First-principles data

Cs2CeCu2Se4 [C2/m, no. 12] by r2SCAN+rVV10 -> mean Bader basin volume (Cs) 35.9 Å³, mean Bader basin volume (Ce) 19.3 Å³, mean Bader basin volume (Cu) 14.5 Å³, mean Bader basin volume (Se) 32.2 Å³
Ba3LaRh2O9 [P-3m1, no. 164] by r2SCAN -> log moment slope with log volume 0.07, hydrostatic bulk modulus 132 GPa